Computed values

- thallium copper palladium chloride TlCuPdCl$_{6}$ (C2, no. 5): r²SCAN+rVV10 total magnetic moment per atom 0.0 Bohr magnetons per atom
- intermetallic NbFe$_{4}$Sn (F$\bar{4}$3m, no. 216): r²SCAN total magnetic moment per atom 1.5 Bohr magnetons per atom
- intermetallic Ir$_{3}$Co (Imm2, no. 44), parallel (FM) spin order: HSE total magnetic moment per atom 0.7 Bohr magnetons per atom
- nickel manganese telluride Ni$_{2}$MnTe$_{3}$ (P2$_{1}$/m, no. 11): r²SCAN (remark: the magnetic order is undecided) total magnetic moment per atom 0.0 Bohr magnetons per atom
- intermetallic Er$_{6}$Pd$_{2}$Al (Immm, no. 71): r²SCAN (remark: 4f moments left out) total magnetic moment per atom 0.0 Bohr magnetons per atom
- intermetallic Fe$_{2}$Pt$_{2}$PdNi$_{2}$ (C2/m, no. 12): r²SCAN total magnetic moment per atom 1.3 Bohr magnetons per atom
- Zr2TiSn (P4/mmm): r²SCAN total magnetic moment per atom 0.0 Bohr magnetons per atom
- InCdSbTe (Cc, no. 9): r²SCAN+rVV10 total magnetic moment per atom 0.0 Bohr magnetons per atom